r²SCAN+SOC predicts that valence-band holes in SmMgGa (P-62m) (remark: The undoped crystal's own electrons and holes change the coefficient by 10 μV/K or more up to 10²⁰ per cm³ at 300 K, up to 10²¹ at 600 K and up to 10²¹ at 900 K, and the second set's often at heavier doping and lower temperature too. Those values, of which some even have their sign reversed, hang on the overlap, and on giving electrons and holes the same relaxation time. r2SCAN can close a real gap. In the DFT code and without spin-orbit coupling, HSE06 gives these bands no gap) has a S (900 K, doping 1e+18 cm⁻³) of -35 uV/K, a S (900 K, doping 1e+19 cm⁻³) of -34 uV/K, a S (900 K, doping 1e+20 cm⁻³) of -27 uV/K and a S (900 K, doping 1e+21 cm⁻³) of 43 uV/K.

SevenNet-l3i5 (machine-learned potential) predicts that the point defect F_O in Sr3MgO (Pm-3m) (1 in 8) has a substitution energy of -0.29 eV.

DFT (r2SCAN) predicts that Ta2NbMn3 (P4/mmm) has a real relative permittivity (n² − k²) at 633 nm of 22 and an absorptive part ε_2 of the complex permittivity for 633 nm light of 38.

MACE-MPA-0 (machine-learned potential) gives PtCoGa (C2/m) a volume of 13.7 Å^3/atom.

DFT (r2SCAN) gives CaMnPtGe2 (I-4m2) a magnetic moment per atom of 0.00 μB/atom.

SevenNet-0 (machine-learned potential) gives Ag2TcFCl5 (I4mm) (remark: doubtful: it relaxed to a cell whose proportions differ from the given one's by over 8%) a softest optical mode frequency at q = 0 (negative if unstable) of -70.74 cm-1.

r²SCAN+SOC predicts that holes in SrHfSi3O9 (P-6c2) has a maximum S²σ/τ at room temperature of 13 ×10¹⁰ W/(m K² s), a maximum S²σ/τ at 600 K of 23 ×10¹⁰ W/(m K² s) and a maximum S²σ/τ at 900 K of 27 ×10¹⁰ W/(m K² s).

DFT (PBEsol) predicts that Sr2NaO2Br (R-3m) (remark: doubtful) has a direction-averaged hole mass m_h (harmonic mean) of 4.268 m₀.

DFT (r2SCAN) predicts that Y5AlS4 (I4/m) has a R(450 nm) of 34 %, a R(550 nm) of 38 %, a R(633 nm) of 44 % and a R(650 nm) of 46 %.

r²SCAN+U gives Ra2Cu2Cm2Ti2O11 (P4/mmm) (remark: One compound that might be among its lowest competing phases, Ra10Cu15Cm5O33 (structure by analogy, space group P-1, with 63 atoms in its primitive cell), went uncalculated, so the energy above the hull may be too low) an energy above the convex hull of 7 meV per atom.

r²SCAN+rVV10 gives BaCu2SnSeS3 (P1) a hole mass 8° off the c-axis of 0.51 m₀, a hole effective mass at 18° from the normal to the bc plane of 2.2 m₀ and an effective hole mass at 20 degrees from the direction perpendicular to the a–c plane of 7.0 m₀.

DFT (r2SCAN) gives Sr5ZnIn2 (Pbam) a Sr–Zn nearest-neighbor distance of 3.17 angstrom and a Sr–In nearest-neighbor distance of 3.51 angstrom.